NaSi3As (R3m, no. 160), temperature: 300 by Boltzmann equation in PET-MAD, on a structure that the potential relaxed and DFT didn't => relative coherence contribution to the lattice thermal conductivity at 300 K (BTE, machine-learned potential) 2.10 %, four-phonon scattering rate normalized to the total rate for heat-carrying phonons at 300 K (BTE with MLP force constants) 16.6 %, phonon mean free path at 50% cumulative lattice thermal conductivity at 300 K (BTE, machine-learning potential) 18.6 nm, lattice contribution to the a-axis thermal conductivity at 300 K (MLFF + BTE) 8.18 W/(m K), lattice thermal conductivity along the b axis at 300 K from the Boltzmann transport equation with a machine-learning potential 8.18 W/(m K), c-axis lattice thermal conductivity at 300 K from the Boltzmann transport equation with a machine-learned potential 0.66 W/(m K)
Cu3TaTe4 (P-43m), temperature: 300 by Boltzmann equation in PET-MAD, on a structure that the potential relaxed and DFT didn't => relative coherence contribution to the lattice thermal conductivity at 300 K (BTE, machine-learned potential) 1.02 %, four-phonon scattering rate normalized to the total rate for heat-carrying phonons at 300 K (BTE with MLP force constants) 16.9 %, phonon mean free path at 50% cumulative lattice thermal conductivity at 300 K (BTE, machine-learning potential) 116.0 nm, lattice contribution to the a-axis thermal conductivity at 300 K (MLFF + BTE) 5.79 W/(m K), lattice thermal conductivity along the b axis at 300 K from the Boltzmann transport equation with a machine-learning potential 5.79 W/(m K), c-axis lattice thermal conductivity at 300 K from the Boltzmann transport equation with a machine-learned potential 5.79 W/(m K)
AlAsO4 (I4_1md, no. 109), temperature: 300 by Boltzmann equation in PET-MAD, on a structure that the potential relaxed and DFT didn't => relative coherence contribution to the lattice thermal conductivity at 300 K (BTE, machine-learned potential) 2.25 %, four-phonon scattering rate normalized to the total rate for heat-carrying phonons at 300 K (BTE with MLP force constants) 2.2 %, phonon mean free path at 50% cumulative lattice thermal conductivity at 300 K (BTE, machine-learning potential) 63.6 nm, lattice contribution to the a-axis thermal conductivity at 300 K (MLFF + BTE) 23.98 W/(m K), lattice thermal conductivity along the b axis at 300 K from the Boltzmann transport equation with a machine-learning potential 23.98 W/(m K), c-axis lattice thermal conductivity at 300 K from the Boltzmann transport equation with a machine-learned potential 30.91 W/(m K)
NaAg3PbNiO6 (P312), temperature: 300 by Boltzmann equation in PET-MAD, on a structure that the potential relaxed and DFT didn't => relative coherence contribution to the lattice thermal conductivity at 300 K (BTE, machine-learned potential) 4.27 %, four-phonon scattering rate normalized to the total rate for heat-carrying phonons at 300 K (BTE with MLP force constants) 7.2 %, phonon mean free path at 50% cumulative lattice thermal conductivity at 300 K (BTE, machine-learning potential) 20.4 nm, lattice contribution to the a-axis thermal conductivity at 300 K (MLFF + BTE) 3.75 W/(m K), lattice thermal conductivity along the b axis at 300 K from the Boltzmann transport equation with a machine-learning potential 3.75 W/(m K), c-axis lattice thermal conductivity at 300 K from the Boltzmann transport equation with a machine-learned potential 5.46 W/(m K)
α-Al2O3 (R-3c), temperature: 300, grain: 20 by Boltzmann equation in PET-MAD, on a structure that the potential relaxed and DFT didn't => relative coherence contribution to the lattice thermal conductivity at 300 K (BTE, machine-learned potential) 2.27 %, four-phonon scattering rate normalized to the total rate for heat-carrying phonons at 300 K (BTE with MLP force constants) 3.8 %, phonon mean free path at 50% cumulative lattice thermal conductivity at 300 K (BTE, machine-learning potential) 39.0 nm, lattice contribution to the a-axis thermal conductivity at 300 K (MLFF + BTE) 29.97 W/(m K), lattice thermal conductivity along the b axis at 300 K from the Boltzmann transport equation with a machine-learning potential 29.97 W/(m K), c-axis lattice thermal conductivity at 300 K from the Boltzmann transport equation with a machine-learned potential 34.01 W/(m K); vs experiment: thermal conductivity = 0.3 W/(cm K) (corundum, in the basal plane, 298 K), thermal conductivity = 33 W/(m K) (α, corundum, single crystal, along c, undoped)
ZnTeO3 (Pbca, no. 61), temperature: 300 by Boltzmann equation in PET-OMAD, on a structure that the potential relaxed and DFT didn't => relative coherence contribution to the lattice thermal conductivity at 300 K (BTE, machine-learned potential) 28.61 %, four-phonon scattering rate normalized to the total rate for heat-carrying phonons at 300 K (BTE with MLP force constants) 10.7 %, phonon mean free path at 50% cumulative lattice thermal conductivity at 300 K (BTE, machine-learning potential) 8.3 nm, lattice contribution to the a-axis thermal conductivity at 300 K (MLFF + BTE) 0.99 W/(m K), lattice thermal conductivity along the b axis at 300 K from the Boltzmann transport equation with a machine-learning potential 1.92 W/(m K), c-axis lattice thermal conductivity at 300 K from the Boltzmann transport equation with a machine-learned potential 1.40 W/(m K)
Ca2(O2)F2 (C2/m, no. 12), temperature: 300 by Boltzmann equation in PET-MAD, on a structure that the potential relaxed and DFT didn't => relative coherence contribution to the lattice thermal conductivity at 300 K (BTE, machine-learned potential) 5.28 %, four-phonon scattering rate normalized to the total rate for heat-carrying phonons at 300 K (BTE with MLP force constants) 10.3 %, phonon mean free path at 50% cumulative lattice thermal conductivity at 300 K (BTE, machine-learning potential) 11.7 nm, lattice contribution to the a-axis thermal conductivity at 300 K (MLFF + BTE) 8.77 W/(m K), lattice thermal conductivity along the b axis at 300 K from the Boltzmann transport equation with a machine-learning potential 8.73 W/(m K), c-axis lattice thermal conductivity at 300 K from the Boltzmann transport equation with a machine-learned potential 7.61 W/(m K)
ZrGeO4 (I41/amd), temperature: 300 by Boltzmann equation in PET-MAD, on a structure that the potential relaxed and DFT didn't => relative coherence contribution to the lattice thermal conductivity at 300 K (BTE, machine-learned potential) 3.21 %, four-phonon scattering rate normalized to the total rate for heat-carrying phonons at 300 K (BTE with MLP force constants) 5.0 %, phonon mean free path at 50% cumulative lattice thermal conductivity at 300 K (BTE, machine-learning potential) 37.5 nm, lattice contribution to the a-axis thermal conductivity at 300 K (MLFF + BTE) 14.30 W/(m K), lattice thermal conductivity along the b axis at 300 K from the Boltzmann transport equation with a machine-learning potential 14.30 W/(m K), c-axis lattice thermal conductivity at 300 K from the Boltzmann transport equation with a machine-learned potential 19.64 W/(m K)
NaBaBr3 (Pnma), temperature: 300 by Boltzmann equation in PET-MAD, on a structure that the potential relaxed and DFT didn't => relative coherence contribution to the lattice thermal conductivity at 300 K (BTE, machine-learned potential) 37.00 %, four-phonon scattering rate normalized to the total rate for heat-carrying phonons at 300 K (BTE with MLP force constants) 16.0 %, phonon mean free path at 50% cumulative lattice thermal conductivity at 300 K (BTE, machine-learning potential) 4.4 nm, lattice contribution to the a-axis thermal conductivity at 300 K (MLFF + BTE) 0.48 W/(m K), lattice thermal conductivity along the b axis at 300 K from the Boltzmann transport equation with a machine-learning potential 0.42 W/(m K), c-axis lattice thermal conductivity at 300 K from the Boltzmann transport equation with a machine-learned potential 0.39 W/(m K)
LaZnSbO (P4/nmm, no. 129), temperature: 300 by Boltzmann equation in PET-MAD, on a structure that the potential relaxed and DFT didn't => relative coherence contribution to the lattice thermal conductivity at 300 K (BTE, machine-learned potential) 4.10 %, four-phonon scattering rate normalized to the total rate for heat-carrying phonons at 300 K (BTE with MLP force constants) 15.7 %, phonon mean free path at 50% cumulative lattice thermal conductivity at 300 K (BTE, machine-learning potential) 11.4 nm, lattice contribution to the a-axis thermal conductivity at 300 K (MLFF + BTE) 3.72 W/(m K), lattice thermal conductivity along the b axis at 300 K from the Boltzmann transport equation with a machine-learning potential 3.72 W/(m K), c-axis lattice thermal conductivity at 300 K from the Boltzmann transport equation with a machine-learned potential 1.15 W/(m K)
Ca5Si2N6 (C2/m, no. 12), temperature: 300 by Boltzmann equation in PET-MAD, on a structure that the potential relaxed and DFT didn't => relative coherence contribution to the lattice thermal conductivity at 300 K (BTE, machine-learned potential) 32.06 %, four-phonon scattering rate normalized to the total rate for heat-carrying phonons at 300 K (BTE with MLP force constants) 8.0 %, phonon mean free path at 50% cumulative lattice thermal conductivity at 300 K (BTE, machine-learning potential) 2.6 nm, lattice contribution to the a-axis thermal conductivity at 300 K (MLFF + BTE) 2.44 W/(m K), lattice thermal conductivity along the b axis at 300 K from the Boltzmann transport equation with a machine-learning potential 1.48 W/(m K), c-axis lattice thermal conductivity at 300 K from the Boltzmann transport equation with a machine-learned potential 1.98 W/(m K)
Mg3N2 (Ia-3, no. 206), temperature: 300 by Boltzmann equation in PET-MAD, on a structure that the potential relaxed and DFT didn't => relative coherence contribution to the lattice thermal conductivity at 300 K (BTE, machine-learned potential) 7.94 %, four-phonon scattering rate normalized to the total rate for heat-carrying phonons at 300 K (BTE with MLP force constants) 2.0 %, phonon mean free path at 50% cumulative lattice thermal conductivity at 300 K (BTE, machine-learning potential) 61.1 nm, lattice contribution to the a-axis thermal conductivity at 300 K (MLFF + BTE) 14.12 W/(m K), lattice thermal conductivity along the b axis at 300 K from the Boltzmann transport equation with a machine-learning potential 14.12 W/(m K), c-axis lattice thermal conductivity at 300 K from the Boltzmann transport equation with a machine-learned potential 14.12 W/(m K)